An O dopant on an As site in AgAsGa2Se2 (#119) (in the growth that favours it most) was studied in r2SCAN+rVV10 with HSE06 band edges, where its formation energy with the Fermi level at midgap equals 2.08 eV. Within r2SCAN with HSE06 band edges, a Cl dopant on an O site in orthorhombic barium metagermanate (site 4a at 0.24 0.62 0.68, in the growth that favours it most) is found to have a formation energy with the Fermi level at midgap of 1.27 eV. Within r2SCAN with HSE06 band edges, a Li dopant on a Cd site in CdCu2GeS2Te2 (#5) (in the growth that favours it most) is found to have a formation energy with the Fermi level at midgap of 0.20 eV. A Li interstitial defect in α-aluminium trifluoride (#167) (in the growth that favours it most) was studied in r2SCAN with HSE06 band edges (remark: further charges may be stable), where its formation energy with the Fermi level at midgap equals -1.13 eV. Within r2SCAN with HSE06 band edges, a S dopant on an O site in xenotime terbium(III) phosphate (in the growth that favours it most) (remark: further charges may be stable) is found to have a formation energy with the Fermi level at midgap of 1.89 eV. An O dopant on a P site in BaP10 (#36) (site 4a at 0 0.19 0.58, in the growth that favours it most) was studied in r2SCAN with HSE06 band edges, where its formation energy with the Fermi level at midgap equals 1.95 eV. A Mg dopant on an Al site in AgAlHg2S4 (#121) (in the growth that favours it most) was studied in r2SCAN with HSE06 band edges, where its formation energy with the Fermi level at midgap equals 0.68 eV. Within r2SCAN with HSE06 band edges, a H interstitial defect in calcium magnesium nitride (CaMg2N2) (#164) (in the growth that favours it most) (remark: further charges may be stable) is found to have a formation energy with the Fermi level at midgap of 0.91 eV. An In vacancy in InO6Sr2Ta (#12) (in the growth that favours it most) was studied in r2SCAN with HSE06 band edges (remark: further charges may be stable), where its formation energy with the Fermi level at midgap equals 0.68 eV. Within r2SCAN with HSE06 band edges, an Er dopant on a Ga site in gallium mononitride (GaN) (in the growth that favours it most) is found to have a formation energy with the Fermi level at midgap of 1.56 eV. An Ag antisite on the Sr site in AgPSr (#194) (in the growth that favours it most) was studied in r2SCAN with HSE06 band edges (remark: further charges may be stable), where its formation energy with the Fermi level at midgap equals 0.68 eV. Within r2SCAN with HSE06 band edges, Se on P's site in CuAl3P2Se2 (P-4m2) (in the growth that favours it most) is found to have a formation energy with the Fermi level at midgap of 0.66 eV.